Simulation summary

formula & symmetry & system & method & result \\
\hline
tetragonal VCd3 & I4/mmm & - & WC & density of states within about 0.2 eV of the Fermi level 0.794 states/eV per atom; mean Fermi velocity 3.386 10⁵ m/s; spin polarisation near the Fermi level 33.42 %; largest spin moment on one atom 2.526 μB \\
AsSbBr3I3 & - & atomically thin sheet & PBE0@PBE & calculated band gap 4.36 eV \\